orthorhombic Sr2Ru4Si3Ge in Amm2, at 10 gigapascals by DFT-PBEsol (remark: without LO-TO splitting) -> highest zone-center phonon frequency 428 cm⁻¹
tetragonal VMoO5 (vanadyl molybdate) in P4/n by PBEsol+U (remark: without LO-TO splitting) -> highest zone-center phonon frequency 966 cm⁻¹